1. Pd<sub>5</sub>CuGa<sub>6</sub> (space group #65): r2SCAN R(450 nm) 51 %, R(550 nm) 59 %, R(633 nm) 62 %, R(650 nm) 63 %